{"compound": "orthorhombic BaB2S3O13", "space_group": "#62", "system": "neutral B monovacancy (VB), B-rich", "method": "r²SCAN", "formation enthalpy [eV]": 9.62}
{"compound": "hexagonal FeCo6Ge", "space_group": "#187", "method": "r²SCAN with spin–orbit coupling", "net spin magnetization [T]": 1.67}
{"compound": "La21Fe8C12Bi7", "space_group": "Fm-3m", "system": "(100) surface, ending in La5Bi5 over 2 C", "method": "r²SCAN", "E_vac − EF [eV]": 3.19}
{"compound": "cubic CdSe(100) deposited on orthorhombic BaTiO3(100)", "method": "r²SCAN+rVV10 with HSE06 band edges", "valence-band edge of the film above that of the substrate [eV]": 2.34, "conduction-band edge of the film above that of the substrate [eV]": 0.215}
{"compound": "tetragonal Y2CoAl4Ge2", "space_group": "#139", "method": "r²SCAN", "compression modulus [GPa]": 99}
{"compound": "orthorhombic PdF4", "space_group": "#43", "system": "holes", "method": "HSE06 with spin–orbit coupling", "remark": "The holes are so heavy that they may hop rather than move in bands, which the calculation assumes", "Seebeck coefficient (1e+18 cm⁻³ doping, 300 K) [μV/K]": 777, "Seebeck coefficient (1e+19 cm⁻³ doping, 300 K) [μV/K]": 579, "Seebeck coefficient (1e+20 cm⁻³ doping, 300 K) [μV/K]": 382, "Seebeck coefficient (1e+21 cm⁻³ doping, 300 K) [μV/K]": 195}
{"compound": "monoclinic LaPtAu11", "space_group": "#12", "method": "r²SCAN", "Vzz at the La nucleus [×10²¹ V/m²]": -3.13, "asymmetry parameter η of the La EFG tensor": 0.67, "unsigned quadrupole coupling constant (QCC) of La [MHz]": 15.6, "La NQR frequency ν_NQR (highest line) [MHz]": 3.19}
{"compound": "rhombohedral CaAcBiTe", "space_group": "#160", "method": "r²SCAN+rVV10", "splitting of the top two valence bands [eV]": 0.00}
{"compound": "DySBr", "space_group": "Pmmn", "system": "holes", "method": "r²SCAN with spin–orbit coupling", "maximum S²σ/τ at 600 K for abs(S) ≥ 100 μV/K [×10¹⁰ W/(m K² s)]": 16}
{"compound": "monoclinic Ba2GeS4", "space_group": "#11", "method": "r²SCAN+rVV10", "bulk-to-shear modulus ratio": 1.87, "longitudinal elastic wave velocity (vl) [km/s]": 3.79, "transverse speed of sound [km/s]": 2.12, "average elastic wave velocity vm [km/s]": 2.36, "Debye temperature TD [K]": 233, "minimal lattice thermal conductivity (k_min) [W/(m·K)]": 0.49}
{"compound": "tetragonal SrPt2Al9", "space_group": "#141", "method": "r²SCAN", "Sr 4d partial density of states at the Fermi level per eV per Sr atom": 0.31, "Pt 5d partial density of states at the Fermi level per eV per Pt atom": 0.15, "Al 3p partial density of states at the Fermi level per eV per Al atom": 0.22}
{"compound": "hexagonal Mg4PtPdGe2(11-20) surface", "space_group": "#187", "system": "d_slab = 4.4 Å", "method": "r²SCAN+SOC", "E_vac − EF [eV]": 3.84}
{"compound": "orthorhombic Co2AlB2(111) surface", "space_group": "#65", "system": "terminated by B over Co", "method": "r²SCAN", "surface energy [J/m2]": 1.63}
{"compound": "ScAlN2(100) [wurtzite (11-20)] grown on GeF2(101)", "method": "r²SCAN+rVV10", "work of separation [J/m2]": 1.44, "shortest distance across the interface [Å]": 1.83, "interfacial dipole energy [eV]": -1.29}
{"compound": "monoclinic CsRb4SnP3", "space_group": "#14", "method": "r²SCAN+rVV10", "largest eigenvalue of κ_lat (r2SCAN, phonon BTE, T = 300 K) [W/(m·K)]": 0.52}
{"compound": "glassy Cu67Zr33", "method": "r²SCAN", "remark": "a learned potential made the glass", "mass density (ρ) [g/cc]": 7.854, "energy of formation [eV atom⁻¹]": -0.066}
{"compound": "orthorhombic Sr4V3O10", "space_group": "#71", "method": "r²SCAN+U", "remark": "In frozen waves, with the same functional and other k-points, the mode nearest to the one at 581 cm⁻¹ lies at 606, so that frequency is doubtful", "percentage change in lattice constant a for a volume change of 1%": 0.32, "relative change in lattice constant b (%) for a volume expansion of 1%": 0.35, "Δc/c0 in percent at a ΔV/V0 of 1%": 0.34}
{"compound": "cubic AlB3N4", "space_group": "#215", "system": "-3% uniaxial deformation along [111]", "method": "GFN1-xTB (tight binding)", "ΔE vs. the undeformed cell [meV/atom]": 10.95, "uniaxial tensile stress (negative in compression) [GPa]": -16.33}
{"compound": "cubic InPuF6", "space_group": "#225", "method": "r²SCAN+U", "In 5s PDOS per atom integrated over occupied states": 0.4, "DOS-weighted average of E − E_VBM over occupied In 5s states [eV]": -8.03, "In 5p PDOS per atom integrated over occupied states": 0.5, "DOS-weighted average of E − E_VBM over occupied In 5p states [eV]": -6.40, "Pu 6d PDOS per atom integrated over occupied states": 0.8, "DOS-weighted average of E − E_VBM over occupied Pu 6d states [eV]": -5.58}
{"compound": "orthorhombic Mg5ZrAu6", "space_group": "#71", "method": "r²SCAN", "ωp [eV]": 5.14, "RMS Fermi velocity [×10⁵ m/s]": 7.05, "ρ0λ product [×10⁻¹⁶ Ω m²]": 14.0, "smallest principal plasma frequency [eV]": 4.17, "max. plasma freq. [eV]": 5.92, "ρλ product along the best axis [×10⁻¹⁶ Ω m²]": 11.2}
{"compound": "BaYFe4P4", "space_group": "P4/mmm", "system": "at 3 GPa", "method": "r²SCAN", "volume [A^3/atom]": 15.4}
{"compound": "triclinic C14H10ClNO6", "space_group": "#2", "method": "r²SCAN+rVV10", "Vzz at the N nucleus [×10²¹ V/m²]": -7.37, "asymmetry parameter η of the N EFG tensor": 0.31, "unsigned quadrupole coupling constant (QCC) of N [MHz]": 3.64, "N NQR frequency ν_NQR (highest line) [MHz]": 3.01, "Vzz at the Cl nucleus [×10²¹ V/m²]": 35.1, "asymmetry parameter η of the Cl EFG tensor": 0.09}
{"compound": "monoclinic La3CuGa3", "space_group": "#12", "method": "r²SCAN", "E_f [eV atom⁻¹]": -0.59}
{"compound": "VO2(M2)", "method": "r²SCAN+U", "remark": "the magnetic order is undecided", "largest atomic magnetic moment [μB]": 0.85, "saturation magnetisation μ_0M_s [T]": 0.39, "energy by which FM order is favored over the best competing order [meV per magnetic atom]": 0.0}
{"compound": "tetragonal SrCa2LaNi", "space_group": "#123", "system": "biaxially strained by -2.25% in the (100) plane", "method": "MS1", "density of states within about 0.2 eV of the Fermi energy [states/eV per atom]": 0.712, "ΔE vs. the undeformed cell [meV/atom]": 8.547, "average in-plane stress (σxx + σyy)/2 (tensile > 0) [GPa]": -1.634}
{"compound": "AlF3(01-12) grown on cubic TaN(100)", "method": "r²SCAN+rVV10", "remark": "this method missed its lab check", "bulk-crystal DC dielectric constant of the film material in the thickness direction": 4.84, "optical dielectric constant of the film's bulk crystal along the film normal": 1.98}
{"compound": "LaSiNbO6", "space_group": "P-31c", "method": "r²SCAN", "second-order elastic constant C33 [GPa]": 200.9, "second-order elastic constant C44 [GPa]": 58.80, "Voigt-Reuss-Hill Poisson ratio ν_VRH": 0.329, "longitudinal wave speed cL in a polycrystal [km/s]": 6.928, "transverse sound velocity vt of the polycrystalline aggregate [km/s]": 3.501, "elastic-constant Debye temperature TD [K]": 502.1}
{"compound": "Nb3Ge2", "space_group": "P4/mbm", "method": "PBEsol", "ρel-ph (T = 300 K, lowest-resistivity direction) [μΩ·cm]": 46.22, "resistivity anisotropy ρ_max/ρ_min": 2.18, "phonon-limited electrical resistivity at 77 K from the Ziman formula [μΩ·cm]": 8.88, "temperature coefficient of resistivity (TCR) due to electron-phonon scattering at 300 K [% per K]": 0.362, "Drude transport lifetime τtr at T = 300 K [fs]": 5.9, "ħω_p (PBEsol) [eV]": 3.82}
{"compound": "tetragonal CsNi20Sn4Te8", "space_group": "#123", "method": "r²SCAN+rVV10", "E_f [eV atom⁻¹]": -0.24}
{"compound": "cubic V7Ni", "space_group": "#229", "system": "neutral Ni monovacancy (v(Ni)), 32-atom cell, Ni-rich growth conditions", "method": "HSE06", "remark": "doubtful: it includes the strain energy of another functional's geometry", "formation enthalpy [eV]": 2.28}
{"compound": "alpha-TiPd", "system": "uniaxial ε_[001] = +1%, ε⊥ = 0", "method": "r²SCAN", "density of states within about 0.2 eV of the Fermi energy [states/eV per atom]": 1.031, "average vF [10⁵ m/s]": 3.256, "ΔE vs. the undeformed cell [meV/atom]": 1.151, "uniaxial tensile stress (negative in compression) [GPa]": 2.467}
{"compound": "tetragonal ordered Cd0.25Hg0.25Zn0.5Te", "space_group": "#82", "method": "LDA", "remark": "doubtful: it includes the strain energy of another functional's geometry", "E_f [eV atom⁻¹]": -0.30}